Calculated properties

We ran DFT-r2SCAN on CsRbHgF6 (space group P3m1) and found that its Curie Weiss temperature is -14 K.